Experimental results

## InP (zinc blende, F-43m, 8 atoms per cell, single crystal, 300 K)
Measured results
unit-cell volume: 202.1 Å³